First-principles data

DFT-r2SCAN run on NbN2 [P2_1/c, monoclinic] finished: cell volume V (12 atoms) = 115.0 Å³